When the interface between Mo(110) and anatase-type TiO2(001) is calculated with r2SCAN+rVV10 (remark: this method failed a lab check: a work of adhesion's change between two substrates), the ideal work of separation is 2.18 J m-2, the work of adhesion (capped at twice the metal surface energy) is 2.18 J m-2 and the equilibrium contact angle is 111 °.
When the interface between Ru(0001) and MoN-ended MoN(11−20) is calculated with r2SCAN+rVV10, the ideal work of separation is 4.41 J m-2, the work of adhesion (capped at twice the metal surface energy) is 4.41 J m-2, the equilibrium contact angle is 68.9 ° and the interface spacing is 1.89 Å.